PbCrS2 (space group P4/nmm) was studied in HSE06 (remark: another spin order may be lower), where its net magnetic moment equals 4.00 μB/formula unit.

Within PBEsol, CoCu3 (space group Cmme) (remark: another spin order may be lower) is found to have a net magnetic moment of 1.66 μB/formula unit.

Within r2SCAN, Ir2SiO6 (space group Pnma) is found to have a net magnetic moment of 0.00 μB/formula unit.

Within LDA, CaMnS2O8 (space group C2/m) (remark: other calculations of this phase find no net moment) is found to have a net magnetic moment of 5.00 μB/formula unit.

δ-Pd2Al3 was studied in MS2, where its net magnetic moment equals 0.00 μB/formula unit.

Ca3CoNb2O9 (space group P1) was studied in PBE+U (remark: another spin order may be lower), where its net magnetic moment equals 3.0 μB/formula unit.

Within r2SCAN+rVV10, TaO2 (space group I41/amd) is found to have a net magnetic moment of 0.00 μB/formula unit.

triclinic CaGe2O5 was studied in r2SCAN+rVV10, where its net magnetic moment equals 0.00 μB/formula unit.

Within PBE, Mg2Pt2Ga (space group Immm) is found to have a net magnetic moment of 0.00 μB/formula unit.

CrSeTe (space group P3m1) was studied in optB88-vdW, where its net magnetic moment equals 2.40 μB/formula unit.

K2SeAt6 (space group P4/mnc) was studied in r2SCAN+rVV10, where its net magnetic moment equals 0.00 μB/formula unit.

AuCrSnSe3 (space group Cmcm) was studied in r2SCAN, where its net magnetic moment equals 3.02 μB/formula unit.

Within r2SCAN, Y5Co2In4 (space group Pbam) is found to have a net magnetic moment of 0.00 μB/formula unit.

Cu5MoO4 (space group P-3) was studied in r2SCAN, where its net magnetic moment equals 0.00 μB/formula unit.

Within r2SCAN, BaThAlP3 (space group Pnma) is found to have a net magnetic moment of 0.00 μB/formula unit.

Within PBE+U, Eu2Ru5Ga9 (space group I4/mmm) is found to have a net magnetic moment of 0.00 μB/formula unit.

barium monogermanide (BaGe) (space group Pnma) was studied in r2SCAN+rVV10, where its net magnetic moment equals 0.00 μB/formula unit.

CaB2C6 (space group Fmm2) was studied in HSE06, where its net magnetic moment equals 0.00 μB/formula unit.

Within r2SCAN, K5Au3Hf4O12 (space group C2/m) is found to have a net magnetic moment of 0.00 μB/formula unit.

MnB (space group Cmcm) was studied in HISS, where its net magnetic moment equals 2.70 μB/formula unit.

Within r2SCAN, LaPd (space group Pm-3m) is found to have a net magnetic moment of 0.00 μB/formula unit.

Fe5Pt2 (space group C2/m) was studied in PBEsol, where its net magnetic moment equals 13.91 μB/formula unit.

Ir3Be2Si (space group P-3m1) was studied in r2SCAN, where its net magnetic moment equals 0.00 μB/formula unit.

Within r2SCAN, HfTiSiO6 (space group P2_12_12) is found to have a net magnetic moment of 0.00 μB/formula unit.

HgScO2 (space group C2/m) was studied in HSE06, where its net magnetic moment equals 0.00 μB/formula unit.

Within r2SCAN, ScHf7Pt8Ge8 (space group F-43m) is found to have a net magnetic moment of 0.00 μB/formula unit.

Within AM05, MnFeCo2Ni4 (space group Pmm2) (remark: another spin order may be lower) is found to have a net magnetic moment of 10.19 μB/formula unit.

Within r2SCAN, Np2Tc3Ge4 (space group P2_1/c) is found to have a net magnetic moment of 6.76 μB/formula unit.

AcPtH2 (space group R-3m) was studied in r2SCAN, where its net magnetic moment equals 0.00 μB/formula unit.

RuFe (space group Cmmm) was studied in PBEsol (remark: another spin order may be lower), where its net magnetic moment equals 3.00 μB/formula unit.

LaHf4Mo2 (space group Cmmm) was studied in r2SCAN, where its net magnetic moment equals 0.00 μB/formula unit.

Within r2SCAN, Ti6VS12 (space group C2/m) is found to have a net magnetic moment of 0.00 μB/formula unit.